First-principles data

[PBEsol] GaAl2B2P5 (space group R3m): transverse sound velocity vt of the polycrystalline aggregate = 4.550 km/s, θD from elastic constants = 588.7 K
[PBEsol] YTi3B8 (space group P6/mmm): transverse sound velocity vt of the polycrystalline aggregate = 6.969 km/s, θD from elastic constants = 1084 K
[PET-OMAD-S (machine-learned potential)] HfSc5Au8 (space group Cmmm): transverse sound velocity vt of the polycrystalline aggregate = 1.917 km/s, θD from elastic constants = 240.5 K
[HSE06] Pt2CoAl (space group P4/mmm): transverse sound velocity vt of the polycrystalline aggregate = 2.342 km/s, θD from elastic constants = 324.5 K
[Stillinger-Weber (force field)] Zn3SeTeS (space group Cc): transverse sound velocity vt of the polycrystalline aggregate = 2.598 km/s, θD from elastic constants = 301.1 K
[PBEsol] CdHg2ZnTe4 (space group Pm): transverse sound velocity vt of the polycrystalline aggregate = 1.479 km/s, θD from elastic constants = 154.7 K
[PET-MAD-S 1.6 (machine-learned potential)] Cs3PSeS2 (space group Cm), Cm order with 33% unlike pairs: transverse sound velocity vt of the polycrystalline aggregate = 1.332 km/s, θD from elastic constants = 134.5 K
[MACE-MPA-0 (machine-learned potential)] Hf6Mn3NiIr2 (space group Immm): transverse sound velocity vt of the polycrystalline aggregate = 2.206 km/s, θD from elastic constants = 289.0 K
[PBEsol] CeCuSi (space group P63/mmc): transverse sound velocity vt of the polycrystalline aggregate = 2.790 km/s, θD from elastic constants = 346.0 K
[PBEsol] Ga3B2P5 (space group R3m): transverse sound velocity vt of the polycrystalline aggregate = 4.231 km/s, θD from elastic constants = 547.6 K
[HSE06] NbCr3 (space group Immm): transverse sound velocity vt of the polycrystalline aggregate = 3.443 km/s, θD from elastic constants = 490.6 K
[PBEsol] MgGaAlS2Te2 (space group P1): transverse sound velocity vt of the polycrystalline aggregate = 2.084 km/s, θD from elastic constants = 231.4 K
[PBEsol] LiNaAlGaS4 (space group I-4): transverse sound velocity vt of the polycrystalline aggregate = 2.458 km/s, θD from elastic constants = 296.4 K
[PBEsol] ordered YSc0.5Ga0.5N2 (space group Pmmm): transverse sound velocity vt of the polycrystalline aggregate = 4.366 km/s, θD from elastic constants = 619.8 K
[SOGGA] GaAl2BN4 (space group I-4): transverse sound velocity vt of the polycrystalline aggregate = 5.801 km/s, θD from elastic constants = 910.3 K
[PBEsol] Al5NAs4 (space group Cm): transverse sound velocity vt of the polycrystalline aggregate = 3.399 km/s, θD from elastic constants = 417.9 K
[PBEsol] BeCd2SeTe2 (space group Imm2): transverse sound velocity vt of the polycrystalline aggregate = 1.814 km/s, θD from elastic constants = 200.1 K
[MACE-MPA-0 (machine-learned potential)] Mg4Rh8Al3Si (space group Pm-3m): transverse sound velocity vt of the polycrystalline aggregate = 3.431 km/s, θD from elastic constants = 470.3 K
[PBEsol] Pd3Te2Se2 (space group Cm): transverse sound velocity vt of the polycrystalline aggregate = 1.719 km/s, θD from elastic constants = 210.1 K
[PBEsol] ordered Mg0.25Zn1.75Ge (space group P-43m): transverse sound velocity vt of the polycrystalline aggregate = 1.958 km/s, θD from elastic constants = 250.6 K
[PBEsol] Sn2GeSiO8 (space group Cmmm): transverse sound velocity vt of the polycrystalline aggregate = 4.325 km/s, θD from elastic constants = 658.5 K
[PBEsol] TaTi2O6 (space group P-31m): transverse sound velocity vt of the polycrystalline aggregate = 4.097 km/s, θD from elastic constants = 621.8 K
[PBEsol] RbLiCu2Br4 (space group I222): transverse sound velocity vt of the polycrystalline aggregate = 1.131 km/s, θD from elastic constants = 123.2 K
[PBEsol] CuNb2S6 (space group P-1): transverse sound velocity vt of the polycrystalline aggregate = 2.406 km/s, θD from elastic constants = 290.2 K
[PBEsol] Cu2SiSe3 (space group Cmc21): transverse sound velocity vt of the polycrystalline aggregate = 2.400 km/s, θD from elastic constants = 293.5 K
[MACE-MPA-0 (machine-learned potential)] AgCd2GaO4 (space group Ama2): transverse sound velocity vt of the polycrystalline aggregate = 1.649 km/s, θD from elastic constants = 223.0 K
[PET-OMAD-S (machine-learned potential)] SrCa2In2As4 (space group P1), P1 order: transverse sound velocity vt of the polycrystalline aggregate = 2.118 km/s, θD from elastic constants = 229.9 K
[r2SCAN] Mn5Au (space group Cmmm): transverse sound velocity vt of the polycrystalline aggregate = 2.361 km/s, θD from elastic constants = 315.1 K
[PBEsol] Lu4S3O4 (space group Amm2): transverse sound velocity vt of the polycrystalline aggregate = 2.446 km/s, θD from elastic constants = 326.1 K
[r2SCAN] CaNb2S6 (space group C2/m): transverse sound velocity vt of the polycrystalline aggregate = 2.533 km/s, θD from elastic constants = 290.3 K
[PBEsol] SrMgO4 (space group C2): transverse sound velocity vt of the polycrystalline aggregate = 3.114 km/s, θD from elastic constants = 452.6 K
[PBEsol] FeSn4 (space group I4/mmm): transverse sound velocity vt of the polycrystalline aggregate = 2.386 km/s, θD from elastic constants = 279.7 K